Calculated properties

DFT (r2SCAN) predicts that orthorhombic Co3Ga2Ge (space group Cmmm, No. 65) (remark: 96% if the elements aren't told apart) has a largest {hkl} Wulff area fraction of 67 %. r2SCAN+rVV10 predicts that orthorhombic Nd3Sb2Se (space group Immm, No. 71) (remark: 100% if the elements aren't told apart) has a largest {hkl} Wulff area fraction of 67 %.